Formula	Space group	Functional	Electronic density of states at the Fermi level N(E_F) [per eV per atom]
Ca2Ni4SnGe3	P-4m2	r²SCAN	0.51
ScTiN	No. 62	r²SCAN	0.51
Sc₆Rh₂Pd	No. 69	r²SCAN	0.55
Pd3Sb2Se2	C2/m	r²SCAN	0.28